Computed values

At the DFT (r2SCAN) level, NiIr in #166 shows a unit cell volume (hexagonal axes, Z = 3) of 76.38 Å³.
At the hybrid DFT (HSE06) level, LiSr₃TaO₆ in #167 shows a unit cell volume (hexagonal axes, 66 atoms) of 931.3 Å³.
According to DFT (r2SCAN), WNiRu in P21/m has a unit cell volume (24 atoms) of 317.3 Å³ and a volume per atom of 13.22 Å³.
At the DFT-PBEsol level, Ti₂CuZn in #139 shows a unit cell volume (Z = 2) of 113.9 Å³ and a volume per atom of 14.24 Å³.
According to DFT (r2SCAN), hexagonal La2O2S in P-3m1 has a cell volume V (5 atoms) of 99.01 Å³.
According to DFT-PBEsol, Ge₃Sn₃C₂ in #25 has a cell volume of 157.0 Å³ and a number of formula units Z of 1.
At the DFT (r2SCAN) level, Mg₄B₆O₁₃ in #217 shows a volume of the conventional unit cell of 418.6 Å³ and a number of atoms in the cell of 46.
According to DFT (r2SCAN), RbKSc2S4 in P-6m2 has a unit-cell volume of 189.2 Å³, a number of formula units Z of 1 and a volume per atom of 23.65 Å³.